Calculated properties

At the HSE06 with spin–orbit coupling level, hole carriers in InGeTe3 (space group R-3) shows a maximum power factor per unit relaxation time (PF/τ) at 300 K of 11 ×10¹⁰ W/(m K² s), a maximum power factor per unit relaxation time (PF/τ) at 600 K of 26 ×10¹⁰ W/(m K² s) and a maximum power factor per unit relaxation time (PF/τ) at 900 K of 34 ×10¹⁰ W/(m K² s). According to r²SCAN with spin–orbit coupling, electrons in Cu2HfS3 (space group P21/m) (remark: The undoped crystal's own electrons and holes change the coefficient by 10 μV/K or more up to 10¹⁸ per cm³ at 600 K and up to 10¹⁹ at 900 K, and the second set's often at heavier doping and lower temperature too. Those values hang on the gap, and on giving electrons and holes the same relaxation time. r2SCAN usually makes a gap too narrow) has a maximum power factor per unit relaxation time (PF/τ) at 300 K of 14 ×10¹⁰ W/(m K² s), a maximum power factor per unit relaxation time (PF/τ) at 600 K of 22 ×10¹⁰ W/(m K² s) and a maximum power factor per unit relaxation time (PF/τ) at 900 K of 28 ×10¹⁰ W/(m K² s). According to r²SCAN with spin–orbit coupling, hole carriers in Ag2GeP2 (space group I-42d) (remark: The undoped crystal's own electrons and holes change the coefficient by 10 μV/K or more up to 10¹⁹ per cm³ at 300 K, up to 10¹⁹ at 600 K and up to 10²⁰ at 900 K, and the second set's often at heavier doping and lower temperature too. Those values, of which some even have their sign reversed, hang on the overlap, and on giving electrons and holes the same relaxation time. r2SCAN can close a real gap. HSE06 gives these bands a gap of 0.19 eV) has a maximum power factor per unit relaxation time (PF/τ) at 300 K of 1.4 ×10¹⁰ W/(m K² s), a maximum power factor per unit relaxation time (PF/τ) at 600 K of 4.3 ×10¹⁰ W/(m K² s) and a maximum power factor per unit relaxation time (PF/τ) at 900 K of 10 ×10¹⁰ W/(m K² s). According to r²SCAN with spin–orbit coupling, CB electrons in Ag2MgSiSe4 (space group I-42m) has a maximum power factor per unit relaxation time (PF/τ) at 300 K of 1.6 ×10¹⁰ W/(m K² s), a maximum power factor per unit relaxation time (PF/τ) at 600 K of 4.5 ×10¹⁰ W/(m K² s) and a maximum power factor per unit relaxation time (PF/τ) at 900 K of 8.0 ×10¹⁰ W/(m K² s). According to HSE06 with spin–orbit coupling, hole carriers in Ba2SiSe4 (space group P2_1/m) has a maximum power factor per unit relaxation time (PF/τ) at 300 K of 11 ×10¹⁰ W/(m K² s), a maximum power factor per unit relaxation time (PF/τ) at 600 K of 23 ×10¹⁰ W/(m K² s) and a maximum power factor per unit relaxation time (PF/τ) at 900 K of 32 ×10¹⁰ W/(m K² s). According to HSE06 with spin–orbit coupling, CB electrons in Ba9Ge4O (space group I4/m) has a maximum power factor per unit relaxation time (PF/τ) at 300 K of 5.2 ×10¹⁰ W/(m K² s), a maximum power factor per unit relaxation time (PF/τ) at 600 K of 15 ×10¹⁰ W/(m K² s) and a maximum power factor per unit relaxation time (PF/τ) at 900 K of 22 ×10¹⁰ W/(m K² s). At the r²SCAN with spin–orbit coupling level, CB electrons in Pd3Bi2S2 (space group C2/m) (remark: The undoped crystal's own electrons and holes change the coefficient by 10 μV/K or more up to 10²¹ per cm³ at 300 K, up to 10²¹ at 600 K and up to 10²¹ at 900 K, and the second set's often at heavier doping and lower temperature too. Those values hang on the overlap, and on giving electrons and holes the same relaxation time. r2SCAN can close a real gap. HSE06 gives these bands no gap) shows a maximum power factor per unit relaxation time (PF/τ) at 300 K of 0.68 ×10¹⁰ W/(m K² s), a maximum power factor per unit relaxation time (PF/τ) at 600 K of 2.2 ×10¹⁰ W/(m K² s) and a maximum power factor per unit relaxation time (PF/τ) at 900 K of 3.7 ×10¹⁰ W/(m K² s). At the HSE06 with spin–orbit coupling level, CB electrons in CaO2 (space group Immm) shows a max. power factor/τ (Seebeck magnitude ≥ 100 μV/K, T = 300 K) of 14 ×10¹⁰ W/(m K² s). According to HSE06 with spin–orbit coupling, hole carriers in Sr3Ca3As4P2 (space group P-62m) has a max. power factor/τ (Seebeck magnitude ≥ 100 μV/K, T = 300 K) of 3.2 ×10¹⁰ W/(m K² s). At the HSE06 with spin–orbit coupling level, CB electrons in SrGaAlS4 (space group P4/nbm) shows a max. power factor/τ (Seebeck magnitude ≥ 100 μV/K, T = 600 K) of 8.0 ×10¹⁰ W/(m K² s) and a max. power factor/τ (Seebeck magnitude ≥ 100 μV/K, T = 900 K) of 19 ×10¹⁰ W/(m K² s). At the r²SCAN with spin–orbit coupling level, holes in As2SeS2 (space group R-3m) (remark: The undoped crystal's own electrons and holes change the coefficient by 10 μV/K or more up to 10¹⁹ per cm³ at 900 K, and the second set's often at heavier doping and lower temperature too. Those values hang on the gap, and on giving electrons and holes the same relaxation time. r2SCAN usually makes a gap too narrow. HSE06 gives these bands a gap of 1.16 eV) shows a maximum power factor per unit relaxation time (PF/τ) at 300 K of 26 ×10¹⁰ W/(m K² s) and a maximum power factor per unit relaxation time (PF/τ) at 600 K of 62 ×10¹⁰ W/(m K² s). According to r²SCAN with spin–orbit coupling, holes in SrZrWO6 (space group P-31c) has a maximum power factor per unit relaxation time (PF/τ) at 300 K of 14 ×10¹⁰ W/(m K² s), a maximum power factor per unit relaxation time (PF/τ) at 600 K of 17 ×10¹⁰ W/(m K² s) and a maximum power factor per unit relaxation time (PF/τ) at 900 K of 17 ×10¹⁰ W/(m K² s). According to HSE06 with spin–orbit coupling, hole carriers in half-Heusler MgCuSb has a maximum power factor per unit relaxation time (PF/τ) at 300 K of 1.1 ×10¹⁰ W/(m K² s), a maximum power factor per unit relaxation time (PF/τ) at 600 K of 4.9 ×10¹⁰ W/(m K² s) and a maximum power factor per unit relaxation time (PF/τ) at 900 K of 11 ×10¹⁰ W/(m K² s). According to r²SCAN with spin–orbit coupling, electrons in La3Ga5ZrO14 (space group P321) has a maximum power factor per unit relaxation time (PF/τ) at 300 K of 2.8 ×10¹⁰ W/(m K² s), a maximum power factor per unit relaxation time (PF/τ) at 600 K of 7.5 ×10¹⁰ W/(m K² s) and a maximum power factor per unit relaxation time (PF/τ) at 900 K of 12 ×10¹⁰ W/(m K² s). At the HSE06 level, CB electrons in CsDyS2 (space group R-3m) shows a maximum power factor per unit relaxation time (PF/τ) at 300 K of 11 ×10¹⁰ W/(m K² s), a maximum power factor per unit relaxation time (PF/τ) at 600 K of 30 ×10¹⁰ W/(m K² s) and a maximum power factor per unit relaxation time (PF/τ) at 900 K of 55 ×10¹⁰ W/(m K² s). According to r²SCAN with spin–orbit coupling, CB electrons in KGaH4 (space group Pnma) has a maximum power factor per unit relaxation time (PF/τ) at 300 K of 22 ×10¹⁰ W/(m K² s), a maximum power factor per unit relaxation time (PF/τ) at 600 K of 42 ×10¹⁰ W/(m K² s) and a maximum power factor per unit relaxation time (PF/τ) at 900 K of 54 ×10¹⁰ W/(m K² s).